{"formula": "monoclinic Ba2Cu2S5Zr", "sg": "C2/m, No. 12", "case": "electrons as charge carriers", "xc": "HSE06 + SOC", "Seebeck coefficient at 900 K and a carrier concentration of 1e+18 cm⁻³ [μV/K]": -533, "Seebeck coefficient at 900 K and a carrier concentration of 1e+19 cm⁻³ [μV/K]": -435, "Seebeck coefficient at 900 K and a carrier concentration of 1e+20 cm⁻³ [μV/K]": -244, "Seebeck coefficient at 900 K and a carrier concentration of 1e+21 cm⁻³ [μV/K]": -72}
{"formula": "tetragonal AgGeMg2Te4", "sg": "I-42m, No. 121", "xc": "r2SCAN+rVV10", "electronic DOS at the Fermi energy [per eV per atom]": 0.50}
{"formula": "PtS", "sg": "P42/m", "xc": "DFT (r2SCAN)", "formation energy [eV/atom]": -0.5, "observed": "PtS (P42/mmc): formation enthalpy = -20.18 kcal/mol (298 K)"}
{"formula": "AmVSi2O7", "sg": "C2", "xc": "r2SCAN+U", "unsigned on-site spin magnetic moment (Am, w/ SOC) [μB]": 5.20, "unsigned on-site spin magnetic moment (V, w/ SOC) [μB]": 1.55, "net spin magnetisation including spin-orbit coupling [μB per formula unit]": 7.83}
{"formula": "tetragonal KLiTe", "sg": "P4/nmm, No. 129", "xc": "r2SCAN+rVV10", "1D u_rms(K) at 298 K [Å]": 0.148, "1D u_rms(Li) at 298 K [Å]": 0.150, "1D u_rms(Te) at 298 K [Å]": 0.121}
{"formula": "CuGa15Si16O48", "sg": "P31m", "case": "(0001) surface", "xc": "DFT (r2SCAN)", "remark": "may be polar", "γ_surf [J/m2]": 1.3}
{"formula": "trigonal AgF6RhZn", "sg": "P-31c, No. 163", "xc": "hybrid DFT (HSE06)", "calculated minimum vertical gap between the valence and conduction bands [eV]": 4.03, "calculated band gap with SOC [eV]": 3.87}
{"formula": "cubic cadmium(II) oxide", "sg": "Fm-3m, No. 225", "case": "Cu_Cd, 1 of 16 replaced", "xc": "HISS", "average DOS within approximately ±0.4 eV of the Fermi level [states/eV per atom]": 0.000, "cell spin magnetic moment [μB]": 1, "highest spin magnetic moment among all atomic sites [μB]": 0.780}